Simulation summary

Q: What does r²SCAN with independent particles and HSE06's gap, where absorption reaches 1 per μm give for Ca9CdO10 in Cmmm (gap: HSE06, wavelength: 589, thickness: 500) (remark: by direct transitions alone, 0.66 eV above the indirect gap)?
A: The E(α = 1 μm⁻¹) is 4.46 eV.

Q: What does r²SCAN with independent particles and HSE06's gap, where absorption reaches 1 per μm give for alpha-BaZn₂As₂ (remark: 0.73 eV above the gap)?
A: The E(α = 1 μm⁻¹) is 1.45 eV.

Task: estimate the r²SCAN with independent particles and HSE06's gap, where absorption reaches 1 per μm result for KScW2O8 in C2/m (remark: by direct transitions alone, 0.16 eV above the indirect gap).
Answer: E(α = 1 μm⁻¹) 4.95 eV

Q: What does r²SCAN with independent particles and HSE06's gap, where absorption reaches 1 per μm give for monoclinic Rb₂CuZnSiAs₃ in Pm (remark: 0.57 eV above the gap)?
A: The E(α = 1 μm⁻¹) is 1.56 eV.

Task: estimate the r²SCAN with independent particles and HSE06's gap, where absorption reaches 1 per μm result for rhombohedral CdSn₂GeSe₄ in R3m (gap: HSE06, wavelength: 589, thickness: 500) (remark: by direct transitions alone, 0.20 eV above the indirect gap).
Answer: E(α = 1 μm⁻¹) 1.23 eV

Task: estimate the r²SCAN with independent particles and HSE06's gap, where absorption reaches 1 per μm result for SrCd3O4 in Cmmm (gap: HSE06, wavelength: 589, thickness: 500) (remark: 0.81 eV above the gap).
Answer: E(α = 1 μm⁻¹) 2.30 eV